When langasite-type Pb₃Mn₃(TeO₆)(PO₄)₂ is calculated with r2SCAN+U, the crystallographic density Dx is 5.91 g cm⁻³ and the energy relative to competing phases is 5 meV atom⁻¹. Experimentally, Pb3Mn3(TeO6)(PO4)2 (trigonal) has a density of 6.029 g/cm³ (calculated from X-ray cell).
When Sr₂₃Ca₈CuO₃₂ (Pmmm, No. 47) is calculated with r2SCAN0, the crystallographic density Dx is 4.73 g cm⁻³ and the energy relative to competing phases is 67 meV atom⁻¹.
When double perovskite barium indium tantalate is calculated with DFT-r2SCAN, the crystallographic density Dx is 7.73 g cm⁻³, the energy relative to competing phases is -71 meV atom⁻¹ and the cohesive energy of the solid is 6.13 eV/atom.
When Zr₄C₃ (I4₁32, No. 214) is calculated with DFT-r2SCAN, the crystallographic density Dx is 6.33 g cm⁻³, the energy relative to competing phases is 1 meV atom⁻¹, the cohesive energy of the solid is 7.45 eV/atom and the DOS(EF) is 0.30 per eV per atom.
We ran DFT-r2SCAN on AgAlSe₂ (silver aluminum diselenide) (R3̄m, No. 166) and found that its crystallographic density Dx is 5.245 g cm⁻³, its ⟨dNN⟩ is 2.492 Å, its unit cell dimension a is 3.737 Å, its unit-cell parameter c is 23.00 Å and its mean distance between the selenium site and the 4 closest atoms is 2.531 Å. In the lab, AgAlSe2 (chalcopyrite, I-42d) shows a density of 5.07 g/cm³ (X-ray).
When amorphous As26Ge8Se66 is calculated with r2SCAN+rVV10 (remark: a learned potential made the glass), the dens. is 4.326 g cm⁻³, the E-modulus is 14.020 GPa, the average coordination number is 2.423, the average bond length d_avg is 2.408 Å and the formation energy is -0.069 eV/atom.
We ran DFT-r2SCAN on Ho₁₄Ni₃Ga₃ (P4₂/nmc, No. 137) and found that its crystallographic density Dx is 9.04 g cm⁻³, its energy relative to competing phases is 5 meV atom⁻¹ and its DOS(EF) is 0.55 per eV per atom.
When B2 LuRh is calculated with DFT-r2SCAN, the crystallographic density Dx is 12.46 g cm⁻³, the energy relative to competing phases is -164 meV atom⁻¹, the cohesive energy of the solid is 5.90 eV/atom and the DOS(EF) is 0.322 per eV per atom.
When Ba₂Mg₄AuGe₃ (P4̄m2, No. 115) is calculated with DFT-r2SCAN, the crystallographic density Dx is 5.24 g cm⁻³.
We ran r2SCAN+rVV10 on amorphous Ge36Si17Sb16Te31 (remark: a learned potential made the glass) and found that its mass density ρm is 5.09 g cm⁻³.
When AgGa₃Al₁₂ (P4/mmm, No. 123) is calculated with DFT-r2SCAN (remark: elastically unstable), the crystallographic density Dx is 3.98 g cm⁻³.
When Li₅NbO₅ (C2/m, No. 12) is calculated with DFT-r2SCAN, the crystallographic density Dx is 3.24 g cm⁻³, the energy relative to competing phases is 10 meV atom⁻¹ and the cohesive energy of the solid is 5.05 eV/atom.
We ran r2SCAN+rVV10 on amorphous antimony-selenium (32 at.% Sb and 68 at.% Se) and found that its mass density ρm is 5.09 g cm⁻³.
We ran DFT-r2SCAN on amorphous zirconium-copper-silicon (73 at.% Zr, 12 at.% Cu and 15 at.% Si) (remark: a learned potential made the glass) and found that its dens. is 6.382 g cm⁻³, its average coordination number is 12.123, its average bond length d_avg is 3.071 Å and its formation energy is -0.237 eV/atom.
When InZr2TiN5 (P21) is calculated with DFT-r2SCAN, the crystallographic density Dx is 6.50 g cm⁻³, the energy relative to competing phases is 105 meV atom⁻¹ and the cohesive energy of the solid is 6.01 eV/atom.
When Pd2S (I41/a) is calculated with r2SCAN+rVV10, the crystallographic density Dx is 8.74 g cm⁻³, the energy relative to competing phases is 57 meV atom⁻¹, the cohesive energy of the solid is 4.28 eV/atom and the DOS(EF) is 0.47 per eV per atom.
When amorphous Si-Al-B-O (cation ratio Si:Al:B = 60:27:13) is calculated with r2SCAN+rVV10 (remark: a learned potential made the glass), the mass density ρm is 2.33 g cm⁻³.
We ran DFT-r2SCAN on K₂ReCl₂F₄ (P2₁, No. 4) and found that its crystallographic density Dx is 3.39 g cm⁻³, its energy relative to competing phases is 35 meV atom⁻¹ and its cohesive energy of the solid is 4.05 eV/atom.
When Zr₂OSe₃ (P4/nmm, No. 129) is calculated with r2SCAN+rVV10, the crystallographic density Dx is 6.39 g cm⁻³, the energy relative to competing phases is 177 meV atom⁻¹, the cohesive energy of the solid is 5.77 eV/atom and the DOS(EF) is 0.16 per eV per atom.
We ran r2SCAN+rVV10 on quaternary Heusler TiFeCoAl and found that its crystallographic density Dx is 6.63 g cm⁻³, its energy relative to competing phases is -20 meV atom⁻¹ and its cohesive energy of the solid is 5.12 eV/atom.
When MgPdBe₄ (F4̄3m, No. 216) is calculated with DFT-r2SCAN, the crystallographic density Dx is 4.48 g cm⁻³, the energy relative to competing phases is -17 meV atom⁻¹, the cohesive energy of the solid is 3.83 eV/atom and the DOS(EF) is 0.11 per eV per atom.
When HfFeGe (P6̄2m, No. 189) is calculated with DFT-r2SCAN, the crystallographic density Dx is 10.91 g cm⁻³, the energy relative to competing phases is 21 meV atom⁻¹ and the cohesive energy of the solid is 5.51 eV/atom.
We ran r2SCAN+rVV10 on HfTaB₃ (Cmcm, No. 63) and found that its crystallographic density Dx is 12.45 g cm⁻³, its energy relative to competing phases is 183 meV atom⁻¹, its cohesive energy of the solid is 7.62 eV/atom and its DOS(EF) is 0.16 per eV per atom.
When Li₂Mg₃Si₂ (R3m, No. 160) is calculated with DFT-r2SCAN, the crystallographic density Dx is 1.86 g cm⁻³, the energy relative to competing phases is 11 meV atom⁻¹ and the cohesive energy of the solid is 2.75 eV/atom.
We ran r2SCAN+U on MnScTiO5 (P212121) and found that its crystallographic density Dx is 4.34 g cm⁻³ and its energy relative to competing phases is 10 meV atom⁻¹.
When Sc₄SiN₃ (P6₃/mmc, No. 194) is calculated with DFT-r2SCAN, the crystallographic density Dx is 3.94 g cm⁻³, the energy relative to competing phases is 70 meV atom⁻¹, the cohesive energy of the solid is 6.17 eV/atom and the DOS(EF) is 0.14 per eV per atom.
We ran HSE06+D3 on GaSCl (P2₁/m, No. 11) and found that its crystallographic density Dx is 2.953 g cm⁻³, its ⟨dNN⟩ is 2.183 Å, its unit cell dimension a is 5.583 Å, its lattice parameter b is 3.663 Å, its unit-cell parameter c is 7.548 Å and its lattice parameter β (conventional cell) is 90.48 °.
When Co3Sn2Pd2Ni (P-4m2) is calculated with DFT-r2SCAN, the crystallographic density Dx is 9.879 g cm⁻³, the ⟨dNN⟩ is 2.656 Å, the unit cell dimension a is 4.048 Å, the unit-cell parameter c is 7.033 Å and the mean distance between the tin site and the 12 closest atoms is 2.742 Å.
When Tb4ZrAl15 (R-3m) is calculated with DFT-r2SCAN, the crystallographic density Dx is 5.01 g cm⁻³, the energy relative to competing phases is 33 meV atom⁻¹ and the DOS(EF) is 0.26 per eV per atom.
We ran r2SCAN+rVV10 on amorphous IGZO (Zn:In:Ga = 57:29:14) (remark: a learned potential made the glass) and found that its dens. is 6.012 g cm⁻³, its E-modulus is 96.540 GPa, its average number of nearest neighbors per cation is 4.631, its average bond length d_avg is 2.030 Å and its formation energy is -1.689 eV/atom.
When Pb₃GeS₂SeTe (I4mm, No. 107) is calculated with DFT-r2SCAN, the crystallographic density Dx is 7.015 g cm⁻³, the ⟨dNN⟩ is 2.789 Å, the unit cell dimension a is 6.063 Å, the unit-cell parameter c is 24.86 Å and the d_avg (Ge site to first-shell neighbours) is 2.655 Å.
When LiV₇(NH₃)Se₁₄ (P1, No. 1) is calculated with r2SCAN+rVV10, the crystallographic density Dx is 3.95 g cm⁻³.